Compound & Space group & System & Theory & Remark & Result \\
\hline
Zn2TeSe & #122 & holes in the valence band & HSE06 + spin-orbit coupling & - & peak τ-scaled power factor σS²/τ at 300 K 6.2 ×10¹⁰ W/(m K² s); peak τ-scaled power factor σS²/τ at 600 K 19 ×10¹⁰ W/(m K² s); peak τ-scaled power factor σS²/τ at 900 K 36 ×10¹⁰ W/(m K² s) \\
Ge5Te4Se & #139 & holes in the valence band & r²SCAN + spin-orbit coupling & The undoped crystal's own electrons and holes change the coefficient by 10 μV/K or more up to 10¹⁸ per cm³ at 300 K, up to 10¹⁹ at 600 K and up to 10²⁰ at 900 K, and the second set's often at heavier doping and lower temperature too. Those values hang on the gap, and on giving electrons and holes the same relaxation time. r2SCAN usually makes a gap too narrow. HSE06 gives these bands a gap of 0.25 eV & peak τ-scaled power factor σS²/τ at 600 K 85 ×10¹⁰ W/(m K² s); peak τ-scaled power factor σS²/τ at 900 K 130 ×10¹⁰ W/(m K² s) \\
Y4O4S3 & #38 & holes in the valence band & r²SCAN + spin-orbit coupling & - & peak τ-scaled power factor σS²/τ at 300 K 6.8 ×10¹⁰ W/(m K² s); peak τ-scaled power factor σS²/τ at 600 K 17 ×10¹⁰ W/(m K² s); peak τ-scaled power factor σS²/τ at 900 K 26 ×10¹⁰ W/(m K² s) \\
Mg3ZnS4 & P-43m & holes & HSE06 + spin-orbit coupling & - & peak τ-scaled power factor σS²/τ at 300 K 23 ×10¹⁰ W/(m K² s); peak τ-scaled power factor σS²/τ at 600 K 62 ×10¹⁰ W/(m K² s); peak τ-scaled power factor σS²/τ at 900 K 90 ×10¹⁰ W/(m K² s) \\